First-principles data

Compound; Symmetry; Theory; Result
WMnFeGa; F-43m; MACE-MPA-0 (machine-learned potential); "cell volume V 209.8 Å³; number of atoms in the cell 16; volume per atom 13.11 Å³"
CCOC (Ca₂CuO₂Cl₂); I4/mmm; DFT (r2SCAN); "cell volume V 225.7 Å³; number of atoms in the cell 14"